When tetragonal Mg1 Pb2 Se5 Zn2 [I-4m2, tetragonal] is calculated with PBEsol (remark: doubtful), the orientationally averaged effective hole mass (harmonic average) is 0.710 mₑ.
We ran r2SCAN on rhombohedral Cu1 H5 Li4 [R-3m, rhombohedral] and found that its distance to the convex hull is 62 meV per atom, its cohesive energy is 2.50 eV atom⁻¹ and its crystallographic density D_x is 2.07 g cm⁻³.